Simulation summary

compound	symmetry	method	remark	result
Ni3Cr2O8	R-3m	r2SCAN+U	-	cell volume (hexagonal axes) 409.5 Å³; number of formula units Z 3
PdGa8Ge3Br32	C2/m	rev-vdW-DF2	-	conventional cell volume 2839 Å³; number of atoms in the cell 88
Sc2GeSe	Pmmm	r2SCAN meta-GGA	-	conventional cell volume 82.86 Å³; number of atoms in the cell 4; volume per atom 20.71 Å³
K3Ag3As2	R-3m	r2SCAN meta-GGA	doubtful: two programs disagree under PBEsol	unit-cell volume (hexagonal axes, 24 atoms) 663.5 Å³; volume per atom 27.64 Å³
CrMoN2	Pmm2	DFT (PBEsol)	-	unit-cell volume 35.66 Å³; number of atoms in the cell 4; volume per atom 8.914 Å³
SrYAlTiO6	P21	r2SCAN meta-GGA	-	cell volume (Z = 2) 220.2 Å³
Dy3Co11B4	P6/mmm	r2SCAN meta-GGA	-	unit cell volume 211.0 Å³; number of atoms in the cell 18
Al2Ge2O5	P-3m1	DFT-LDA	-	volume of the conventional unit cell 95.52 Å³; number of formula units Z 1
KF	Fm-3m	PW91	-	unit cell volume (8 atoms) 157.8 Å³
Cu2MgHfO4	Pnnm	r2SCAN+U	-	unit cell volume (16 atoms) 200.3 Å³; volume per atom 12.52 Å³
NbHfP	Pnma	SevenNet-l3i5 (machine-learned potential)	-	unit-cell volume (Z = 4) 207.0 Å³
Na2SrTeI2	Ibam	r2SCAN+rVV10	-	cell volume 1663 Å³; number of atoms in the cell 48
chalcopyrite CuGaTe2	-	HSEsol	-	unit cell volume (Z = 4) 426.6 Å³
SnPb3Ge4Si4	P1	HSE06 hybrid DFT	-	volume of the conventional unit cell 318.0 Å³; number of atoms in the cell 12
SrPdF6	Fm-3m	DFT (PBEsol)	-	cell volume (Z = 4) 628.5 Å³; volume per atom 19.64 Å³
Fr2RbEuCl6	R-3m	r2SCAN+rVV10	-	unit-cell volume (hexagonal axes, 30 atoms) 1138 Å³; volume per atom 37.94 Å³